Ga7Te10 [R32, no. 155], at 300 kelvin | r2SCAN+rVV10 | third-order force as a percentage of the second-order force for classical thermal displacements 19 | four-phonon percentage of the total scattering rate of heat-carrying phonons 18 | percentage contribution of tunneling to thermal conductivity 8
ordered Ba0.5Ca2.5As2 [C2/m, no. 12] | r2SCAN+rVV10 (remark: has imaginary modes; without LO-TO splitting) | top zone-centre optical mode 254 1/cm
HfRh2Zn [P4/mmm, no. 123] | PBEsol | elastic constant C33 288.7 GPa | elastic constant C44 103.7 GPa | unscreened plasma energy averaged over polarisation directions 2.952 eV | ħω_p,ab 2.865 eV | intraband plasma energy for polarisation parallel to the c axis 3.117 eV | ρ × λ (directional average) 36.41 10⁻¹⁶ Ω m²
CuFrO2 [Cmcm, no. 63] | HSE06 | calculated Eg^dir 3.22 eV | calculated electronic band gap Eg with SOC included 2.93 eV | calculated minimum direct band gap with spin-orbit coupling 3.19 eV
MnScO3 [P63cm], at 600 K | r2SCAN+U | a-axis κph within one 100 nm crystallite 3.2 W/m-K | b-axis κph within one 100 nm crystallite 3.2 W/m-K | κL along c in a single 100 nm grain 5.0 W/m-K
In2Ni9Ti [P4/mmm, no. 123] | r2SCAN | color coordinate L* 84 | CIELAB a* 2 | b* 3 | CIELAB chroma C* 4
B4RuZr [Pbam, no. 55] | r2SCAN | interband ε2 averaged over 800–2500 nm 35
GePd8Sn2 [Immm, no. 71] | r2SCAN | minimum Pd–Ge interatomic distance 2.42 angstrom | minimum Pd–Sn interatomic distance 2.72 angstrom | shortest Pd–Pd distance 2.77 angstrom